Simulation summary

Sr4CaZn (P4/mmm)
functional: optPBE-vdW
D(E) averaged from about 0.2 eV below to about 0.2 eV above EF: 1.177 states/eV per atom

ZrSn2S3Te3 (No. 156)
functional: LDA
D(E) averaged from about 0.2 eV below to about 0.2 eV above EF: 0.374 states/eV per atom

rutile RuO2, (100) surface, 8.9 Å film
functional: r²SCAN
D(E) averaged from about 0.2 eV below to about 0.2 eV above EF: 0.505 states/eV per atom

Ag2PtTi (No. 11)
functional: LDA
D(E) averaged from about 0.2 eV below to about 0.2 eV above EF: 0.551 states/eV per atom

NiCu2Al (P4/mmm), on the lattice of TiCu2Al
functional: LAK
D(E) averaged from about 0.2 eV below to about 0.2 eV above EF: 0.481 states/eV per atom
mean magnitude of the group velocity on the Fermi surface: 5.355 10⁵ m/s
largest on-site spin moment: 0.000 μ_B

Cd4Cu (I4/mmm)
functional: HSE12
D(E) averaged from about 0.2 eV below to about 0.2 eV above EF: 0.256 states/eV per atom

Al8Ru, film with its surfaces parallel to the (100) planes, about 13 Å thick ({110} on the underlying cubic axes), with Ti for the outermost Al
functional: GGA-PBEsol
D(E) averaged from about 0.2 eV below to about 0.2 eV above EF: 0.839 states/eV per atom
spin polarisation of the electronic states near the Fermi level: -1.61 %
largest on-site spin moment: 0.269 μ_B

Ti3NbSi2 (Fmm2)
functional: r²SCAN
D(E) averaged from about 0.2 eV below to about 0.2 eV above EF: 0.524 states/eV per atom